{"formula": "HfZr2N3", "sg": "P-3m1", "xc": "DFT-PBE", "unit cell volume (Z = 1) [Å³]": 72.02}